DFT results

| crystal | symmetry | case | theory | remark | result |
|---|---|---|---|---|---|
| R-3c Al2O3(0001) on Pn-3m SiC2N4(111) | - | - | r2SCAN+rVV10 | - | minimum interfacial distance 1.63 Å |
| Co3NPt | #221 | - | r²SCAN | - | Vzz at the Co nucleus 1.41 ×10²¹ V/m²; η of the EFG at Co 0.00; Co quadrupolar coupling constant CQ (absolute value) 14.4 MHz; highest zero-field quadrupole resonance frequency of the Co nuclei 3.08 MHz; Vzz at the Pt nucleus 0.00 ×10²¹ V/m²; Vzz at the N nucleus 0.00 ×10²¹ V/m² |
| LaPd2SbSn | #129 | - | r²SCAN | - | ħω_p 4.40 eV; root mean square (RMS) electron velocity on the Fermi surface 6.46 ×10⁵ m/s; ρ0λ product 17.5 ×10⁻¹⁶ Ω m²; minimum plasma frequency 3.66 eV; largest intraband plasma frequency 4.73 eV; resistivity × MFP along the best axis 15.1 ×10⁻¹⁶ Ω m² |
| Bi2GaK2Li | #72 | - | r2SCAN+rVV10 | - | computed band gap 0.35 eV |
| Cl2Cu2O6PbTe2 | #4 | - | r²SCAN | - | Cu-site μ_spin magnitude (incl. SOC) 0.64 Bohr magnetons |
| GeSe2 | #43 | As substitutional on Ge, site 16b at 0.12 0.14 -0.02, in the growth that favours it most | r2SCAN+rVV10 with HSE06 band edges | - | defect formation energy ΔHD,q (q = +1, EF = EV) -0.29 eV; defect formation energy ΔHD,q (q = 0, EF = EV) 0.97 eV; defect formation energy ΔHD,q (q = -1, EF = EV) 2.38 eV |
| Cu2RhZn3 | #65 | - | r²SCAN | - | imaginary dielectric function ε2 (interband only) at 3 eV 8.4; imaginary dielectric function ε2 (interband only) at 5 eV 7.2 |
| C18H15NO3 | #2 | - | r2SCAN+rVV10 | - | ΔE(VB1–VB2) 0.05 eV |
| LaHf2Ir2 | I4/mmm | - | PBEsol + spin-orbit coupling | - | superconducting energy gap 0.11 meV; London penetration depth λL 70 nm; coherence length ξ 430 nm; electronic specific heat coefficient γ including electron-phonon enhancement 16 mJ/(K² mol of formula units); DOS at EF summed over both spin channels 0.91 per eV per atom; plasma energy ħω_p 3.4 eV |
| Tb2Se3 | Pnma | - | HSE | 4f levels left out | computed minimum vertical gap between the valence and conduction bands 0.96 eV |
| NiAu2AgIn2 | R3m | - | BLYP | - | computed band gap 0.00 eV |
| Ba2Ni2Ga3 | C2/m | - | r²SCAN | - | barium 5d density of states at the Fermi energy per eV per barium atom 0.56; nickel 3d density of states at the Fermi energy per eV per nickel atom 0.59; gallium 4s density of states at the Fermi energy per eV per gallium atom 0.031; gallium 4p density of states at the Fermi energy per eV per gallium atom 0.45 |
| NaSi | C2/c | at 300 K | r²SCAN | - | Λ_median of heat-carrying phonons 6.2 nm; median group speed of heat-conducting phonon modes 2.3 km s⁻¹; median relaxation time of heat-carrying phonons 2.4 ps |
| AuBaGaPd | #160 | - | r²SCAN | - | density ρ 8.579 g/cm³; avg. NN distance rNN 2.818 Å; a-axis length 4.484 Å; length of lattice vector c 17.02 Å; average Au-site bond length (6 nearest neighbors) 2.745 Å |
| Ir2CrGa | P4/mmm | - | r2SCAN + spin-orbit coupling | - | orbital moment of Cr for c-axis magnetisation 0.030 Bohr magnetons; orbital moment per Cr atom (M ∥ a) 0.068 Bohr magnetons |
| MnCN2 | R-3m | - | r²SCAN | - | E_hull 6 meV atom⁻¹; atomisation energy per atom 5.41 eV atom⁻¹; density ρ 3.46 g/cm³ |
| BaSrAg2Te2F2 | P4mm | Pb substituting for Sr, 1 in 4 | HSE | doubtful: it includes the strain energy of another functional's geometry | energy of substitution 3.97 eV |
| K2LaS4Y | #10 | - | r2SCAN+rVV10 | - | average atomic basin volume of potassium from Bader analysis 21.1 Å3; average atomic basin volume of lanthanum from Bader analysis 21.0 Å3; average atomic basin volume of yttrium from Bader analysis 14.9 Å3; average atomic basin volume of sulfur from Bader analysis 34.7 Å3 |
| Li2MgO6Pt2 | #12 | - | r²SCAN | - | cell volume per atom 10.5 Å³ per atom |
| hexagonal BaAl2O4 (0001) on top of hexagonal MoTe2 (0001) | - | - | r2SCAN+rVV10 with HSE06 band edges | - | valence band discontinuity ΔEv (positive if higher in the film) -1.82 eV; conduction band discontinuity ΔEc (positive if higher in the film) 2.61 eV |
| Ca2SiS4 | Pnma | holes | r2SCAN + spin-orbit coupling | - | Seebeck coefficient at 600 K and a carrier concentration of 1e+18 cm⁻³ 681 μV/K; Seebeck coefficient at 600 K and a carrier concentration of 1e+19 cm⁻³ 483 μV/K; Seebeck coefficient at 600 K and a carrier concentration of 1e+20 cm⁻³ 286 μV/K; Seebeck coefficient at 600 K and a carrier concentration of 1e+21 cm⁻³ 109 μV/K |
| In8Ni4Y | #139 | - | r²SCAN | - | imaginary dielectric function ε2 (interband only) at 0.5 eV 61; imaginary dielectric function ε2 (interband only) at 0.75 eV 46; imaginary dielectric function ε2 (interband only) at 1 eV 37; imaginary dielectric function ε2 (interband only) at 1.25 eV 24; imaginary dielectric function ε2 (interband only) at 1.5 eV 21; imaginary dielectric function ε2 (interband only) at 2 eV 25 |
| CuHf2Pt9 | #123 | - | r²SCAN | - | reflectance at 450 nm 60 %; reflectance at 550 nm 61 %; reflectance at 633 nm 61 %; reflectance at 650 nm 60 % |
| C4H6O7Sr | #4 | - | r²SCAN | - | Kurtz–Perry effective second-harmonic generation coefficient dKP 0.31 pm/V; maximum SHG coefficient d for parallel pump and harmonic polarizations 0.51 pm/V; Miller's delta 0.099 pm/V |